Computed values

Within r2SCAN, trigonal Mn3Co4Pt3 (P3m1, No. 156) (remark: doubtful: it includes the strain energy of another functional's geometry) is found to have a formation energy of 0.15 eV/atom.

As measured, MoN (phase not stated) has a formation enthalpy of -17 kcal/mol. δ-molybdenum mononitride (P63mc, No. 186) was studied in revPBE+D3, where its formation energy equals -0.49 eV/atom.

tetragonal Ba5Ho8Zn4O21 (I4/m, No. 87) was studied in r2SCAN, where its formation energy equals -3.20 eV/atom.

Within r2SCAN, Tm8Rh5C12 (C2/m) is found to have a formation energy of -0.55 eV/atom.

orthorhombic lithium ditellurite was studied in r2SCAN, where its formation energy equals -1.54 eV/atom.

Within r2SCAN, tetragonal Rh4Cu2In2BC (I4/mmm, No. 139) is found to have a formation energy of -0.18 eV/atom.

Within r2SCAN, orthorhombic TaAsTe (Immm, No. 71) is found to have a formation energy of -0.38 eV/atom.

monoclinic BaIn2P2 (P21/m, No. 11) was studied in r2SCAN+rVV10, where its formation energy equals -0.77 eV/atom.